DFT results

[r2SCAN] AsSTh2 (space group R-3m): volume of the conventional unit cell (hexagonal axes, 12 atoms) = 303.4 Å³
[r²SCAN+U] HfO6Sr2V (space group C2/m): cell volume (Z = 2) = 251.4 Å³
[PBE] As4GaLiSr4 (space group Cm): unit cell volume (Z = 2) = 564.5 Å³, volume per atom = 28.23 Å³
[SevenNet-0+D3(BJ) (machine-learned potential)] In8S3Se4Te (space group P3m1): unit cell volume (16 atoms) = 462.7 Å³
[PET-OMat-S (machine-learned potential)] Al4GeLu2SiZn2 (space group Amm2): cell volume V (20 atoms) = 362.8 Å³
[PBEsol] CrHfN3Zr (space group I4mm): unit cell volume = 130.1 Å³, number of atoms in the cell = 12
[r2SCAN] CoCu3 (space group C2/m) (remark: doubtful): unit-cell volume (Z = 2) = 90.66 Å³
[r2SCAN] Cd2MgSb2 (space group P-3m1): unit cell volume = 133.7 Å³, number of atoms in the cell = 5